Simulation summary

Pd4Zr3 (space group R-3) | r²SCAN | worst-axis resistivity scaling figure of merit ρ0 × λ: 27.8 ×10⁻¹⁶ Ω m²
Pu3PaNa4S8 (space group R-3m) | r²SCAN | worst-axis resistivity scaling figure of merit ρ0 × λ: 355 ×10⁻¹⁶ Ω m² | transport spin polarization: 100 %
Ca3Ni6PdB2 (space group R-3m) | r²SCAN | worst-axis resistivity scaling figure of merit ρ0 × λ: 43.7 ×10⁻¹⁶ Ω m²
Eu2MgVO6 (space group C2/m) | r²SCAN | worst-axis resistivity scaling figure of merit ρ0 × λ: 81.6 ×10⁻¹⁶ Ω m² | transport spin polarization: 100 %
Ir4YB4 (space group P4_2/n) | r²SCAN | worst-axis resistivity scaling figure of merit ρ0 × λ: 52.6 ×10⁻¹⁶ Ω m²
Tl5Sr3 (space group Cmcm) | r²SCAN | worst-axis resistivity scaling figure of merit ρ0 × λ: 33.5 ×10⁻¹⁶ Ω m²
MnTaGe (space group P-62m) | r²SCAN | worst-axis resistivity scaling figure of merit ρ0 × λ: 26.8 ×10⁻¹⁶ Ω m² | transport spin polarization: -45 %
AlTiSc2N (space group P4/mmm) | r²SCAN | worst-axis resistivity scaling figure of merit ρ0 × λ: 20.3 ×10⁻¹⁶ Ω m²
Au4Zn2Ga (space group Cmcm) | r²SCAN | worst-axis resistivity scaling figure of merit ρ0 × λ: 15.1 ×10⁻¹⁶ Ω m²
AlCuSc4 (space group Cm) | r²SCAN | worst-axis resistivity scaling figure of merit ρ0 × λ: 64.2 ×10⁻¹⁶ Ω m² | transport spin polarization: -4 %
La5Ni2Au2 (space group Cmce) | r²SCAN | worst-axis resistivity scaling figure of merit ρ0 × λ: 29.5 ×10⁻¹⁶ Ω m²
PtCr3N (space group P-4m2) | r²SCAN | worst-axis resistivity scaling figure of merit ρ0 × λ: 33.8 ×10⁻¹⁶ Ω m²
Nb4Sr3BaO12 (space group P4/mmm) | r²SCAN | worst-axis resistivity scaling figure of merit ρ0 × λ: 15.1 ×10⁻¹⁶ Ω m²
In2RhMg (space group Cmcm) | r²SCAN | worst-axis resistivity scaling figure of merit ρ0 × λ: 28.0 ×10⁻¹⁶ Ω m²
Ti4GaSiC2 (space group P-6m2) | r²SCAN | worst-axis resistivity scaling figure of merit ρ0 × λ: 25.7 ×10⁻¹⁶ Ω m²
Sn2Al2Ca (space group P-3m1) | r²SCAN | worst-axis resistivity scaling figure of merit ρ0 × λ: 105 ×10⁻¹⁶ Ω m²
MgNiGe2 (space group Cmcm) | r²SCAN | worst-axis resistivity scaling figure of merit ρ0 × λ: 16.1 ×10⁻¹⁶ Ω m²
Al2RuNi9 (space group P4/mmm) | r²SCAN | worst-axis resistivity scaling figure of merit ρ0 × λ: 12.7 ×10⁻¹⁶ Ω m² | transport spin polarization: 52 %
Pt8PdB5 (space group C2/m) | r²SCAN | worst-axis resistivity scaling figure of merit ρ0 × λ: 28.2 ×10⁻¹⁶ Ω m²
Hf3MoC4 (space group R-3m) | r²SCAN | worst-axis resistivity scaling figure of merit ρ0 × λ: 32.3 ×10⁻¹⁶ Ω m²
CoUSi2 (space group Cmcm) | r²SCAN | worst-axis resistivity scaling figure of merit ρ0 × λ: 44.2 ×10⁻¹⁶ Ω m²
ZnAgFe (space group P4/nmm) | r²SCAN | worst-axis resistivity scaling figure of merit ρ0 × λ: 35.9 ×10⁻¹⁶ Ω m²
IrRhY2Ge2 (space group Pmc2_1) | r²SCAN | worst-axis resistivity scaling figure of merit ρ0 × λ: 33.9 ×10⁻¹⁶ Ω m²
Sc4AgGa2Al (space group R-3m) | r²SCAN | worst-axis resistivity scaling figure of merit ρ0 × λ: 19.7 ×10⁻¹⁶ Ω m²